| Crystal | Symmetry | Functional | Total spin moment [μB/formula unit] |
|---|---|---|---|
| Ga1 Ge1 Mn1 | P4/nmm | r²SCAN | 0.00 |
| Co8 Mn3 Si5 | Pm3̄m | r²SCAN | 17.00 |
| Cd3 Hg8 S4 Ta1 Te8 | Cm | r2SCAN+rVV10 | 0.00 |
| Hf3Sn7O20 | P2/m | r²SCAN | 0.00 |